First-principles data

formula  symmetry  case  functional  remark  result
C<sub>36</sub>H<sub>34</sub>CoN<sub>2</sub>O<sub>6</sub>  No. 2  -  r²SCAN+rVV10  -  DOS effective mass m<sub>d</sub>* of the conduction band 2.4 m₀; CB effective density of states at 300 K 9.3e+19 cm^-3; energy distance to the next-lowest conduction band with the same spin orientation 0.39 eV; energy of the opposite-spin conduction band minimum above the CBM 0.00 eV; hole mass 19 m₀; valence-band density-of-states effective mass 7.1 m₀
TiMoVO<sub>6</sub>(100) surface  No. 102  film thickness 7.0 Å  r2SCAN  -  surface electron affinity χ 5.63 eV
ZnSnWSe<sub>5</sub>  No. 5  -  r²SCAN+rVV10  -  E<sub>form</sub> -0.54 eV atom⁻¹
Ni<sub>2</sub>InSn<sub>2</sub>  No. 59  -  r2SCAN  -  average partial charge on nickel by Bader partitioning -0.41 e; average partial charge on indium by Bader partitioning 0.40 e; average partial charge on tin by Bader partitioning 0.22 e
Mg<sub>4</sub>Au<sub>5</sub>Ga  No. 123  -  r2SCAN  -  real part of the dielectric function at 633 nm -29; imaginary part of the dielectric function at 633 nm 18
Ga<sub>4</sub>GeSb<sub>2</sub>Te  No. 121  fluorine atom occupying a tellurium lattice site  r²SCAN+rVV10 with HSE06 band edges  -  zero-phonon line energy E<sub>ZPL</sub> for capture of a hole by the defect with charge 0 0.61 eV; Franck–Condon shift for hole capture at charge 0 0.27 eV; mean phonon energy ħω for hole capture at q = 0 13 meV; lower bound to the Huang-Rhys S factor for hole capture at a centre in charge state 0 20.2; classical energy barrier for hole capture by multiphonon emission at charge 0 0.10 eV; vertical emission energy for radiative hole capture by the 0 state 0.33 eV
Cd2BeO3  Cmc21  Li on Be's site, in the growth that favours it most  r²SCAN with HSE06 band edges  -  formation energy at the VBM for charge state +1 1.31 eV; formation energy at the VBM for charge state 0 1.80 eV; formation energy at the VBM for charge state -1 2.50 eV
Sn<sub>2</sub>GeSi<sub>5</sub>  No. 111  under uniaxial strain of +4.5% in the [110] direction, other dimensions fixed  HSE06  -  calculated band gap 0.38 eV
C10H12I4N2Pb  P21/c  -  r²SCAN+rVV10 shifted to the HSE06 gap  -  calculated absorption onset relative to the band gap 0.05 eV; E<sub>onset</sub> (direct absorption, α = 10/μm) 3.42 eV; direct absorption coefficient at 589 nm 0.00 per μm; theoretical maximum power conversion efficiency of a 0.5 μm thick solar cell from direct absorption 8.9 %
Ba<sub>2</sub>Ti<sub>4</sub>O<sub>9</sub>F<sub>2</sub>  No. 12  p-type conduction  r²SCAN+SOC  The holes are so heavy that they may hop rather than move in bands, which the calculation assumes  Seebeck coefficient S at T = 600 K and doping concentration 1e+18 cm⁻³ 828 μV K⁻¹; Seebeck coefficient S at T = 600 K and doping concentration 1e+19 cm⁻³ 630 μV K⁻¹; Seebeck coefficient S at T = 600 K and doping concentration 1e+20 cm⁻³ 431 μV K⁻¹; Seebeck coefficient S at T = 600 K and doping concentration 1e+21 cm⁻³ 230 μV K⁻¹
Hf<sub>2</sub>S<sub>3</sub>Te  No. 12  two-dimensional crystal, 3-layer  HSE06+D3  -  calculated band gap 0.50 eV
AgAlSnS<sub>4</sub>  No. 74  p-type conduction  HSE06+SOC  -  Seebeck coefficient S at T = 600 K and doping concentration 1e+18 cm⁻³ 752 μV K⁻¹; Seebeck coefficient S at T = 600 K and doping concentration 1e+19 cm⁻³ 554 μV K⁻¹; Seebeck coefficient S at T = 600 K and doping concentration 1e+20 cm⁻³ 356 μV K⁻¹; Seebeck coefficient S at T = 600 K and doping concentration 1e+21 cm⁻³ 164 μV K⁻¹
RePt8  I4/mmm  -  r2SCAN  -  magnetization M 0.00 μB/atom
Y3Ag3Ga8  Immm  (123) surface  PBEsol  -  WF 4.22 eV
SrPbCl<sub>4</sub>  No. 123  -  PBEsol  -  direction-averaged optical dielectric constant 3.865; directionally averaged long-wavelength refractive index 1.966; optical anisotropy Δn (n<sub>e</sub> − n<sub>o</sub>) -0.035
TlAuUTe3  P21/m  -  r²SCAN+rVV10  -  volume 32.5 Å^3/atom
Sc<sub>2</sub>Br<sub>2</sub>Cl  No. 12  -  HSE06  -  calculated direct gap E<sub>g</sub>^dir 1.27 eV; calculated SOC-corrected band gap 1.21 eV
Au2ZnSiTe4  I-4  -  PET-OMat-S (machine-learned potential)  -  K<sub>0</sub> 45 GPa
MgYbGa<sub>4</sub>  No. 187  calcium atom occupying an ytterbium lattice site, sublattice concentration 1/6  r²SCAN-L  doubtful: it includes the strain energy of another functional's geometry  substitution energy E<sub>sub</sub> 0.47 eV
Ca<sub>2</sub>CrHfO<sub>6</sub>  No. 14  -  r²SCAN+U shifted to the HSE06 gap  -  RI (long-wavelength limit) 2.19; optical dielectric constant 4.79; refractive index n (λ = 589 nm) 2.36; Δn (long-wavelength limit) 0.119; birefringence (λ = 589 nm) 0.204; E<sub>onset</sub> (direct absorption, α = 1/μm) 2.59 eV
BaAg2ZnSn  Imm2  -  r2SCAN  -  volume 24.9 Å^3/atom
Sc4MgGa5  P4/mmm  -  r2SCAN  -  calculated band gap 0.00 eV
Ce<sub>6</sub>MnSi<sub>2</sub>S<sub>14</sub>  No. 143  -  r²SCAN shifted to the HSE06 gap  -  calculated absorption onset relative to the band gap 0.09 eV; E<sub>onset</sub> (direct absorption, α = 10/μm) 3.17 eV; direct absorption coefficient at 589 nm 0.00 per μm; theoretical maximum power conversion efficiency of a 0.5 μm thick solar cell from direct absorption 11.1 %
triclinic C7H9CoNO7  #2  -  r²SCAN+U+rVV10  -  saturation magnetic polarisation J<sub>s</sub> 0.16 T